According to r²SCAN, VPd2 (space group Immm) (-0.8% uniaxial strain along [001]) has a lowest optical phonon at the zone centre (negative if imaginary) of 137.1 cm⁻¹.

At the HSE level, CrB-type vanadium monoboride (+2.4% biaxial strain in the (100) plane) shows a lowest optical phonon at the zone centre (negative if imaginary) of 252.6 cm⁻¹.

According to r²SCAN, HgZn3Te4 (space group P3m1) has a lowest optical phonon at the zone centre (negative if imaginary) of 22.74 cm⁻¹.

At the GGA-PBEsol level, TiBaP2S8 (space group P-3) (+1.5% biaxial strain in the (0001) plane) shows a lowest optical phonon at the zone centre (negative if imaginary) of 50.91 cm⁻¹.

According to HSE03, NiPt2Fe (space group P4/mmm) (+1% biaxial strain in the (001) plane) has a lowest optical phonon at the zone centre (negative if imaginary) of 106.5 cm⁻¹.

According to HSE, CoMoTaTi (space group F-43m) has a lowest optical phonon at the zone centre (negative if imaginary) of 187.5 cm⁻¹.

At the r²SCAN level, Sc3As2S (space group Immm) (-3% biaxial strain in the (100) plane) shows a lowest optical phonon at the zone centre (negative if imaginary) of 124.7 cm⁻¹.

At the PET-OMat-S (machine-learned potential) level, AgCrTe4 (space group P2/m) (remark: not the ground state) shows a lowest optical phonon at the zone centre (negative if imaginary) of 44.97 cm⁻¹.

At the r²SCAN level, SnCuAu2 (space group R3m) (-1.5% biaxial strain in the (10-10) plane) shows a lowest optical phonon at the zone centre (negative if imaginary) of 62.38 cm⁻¹.

At the PET-OMAD-S (machine-learned potential) level, Ga4MgSr (space group P-6m2) shows a lowest optical phonon at the zone centre (negative if imaginary) of 79.29 cm⁻¹.

At the WC level, RbNaMnH6 (space group F-43m) shows a lowest optical phonon at the zone centre (negative if imaginary) of -258.7 cm⁻¹.

At the PET-OMat-S (machine-learned potential) level, Pb3Hg3S2Se4 (space group P-3m1) shows a lowest optical phonon at the zone centre (negative if imaginary) of -75.88 cm⁻¹.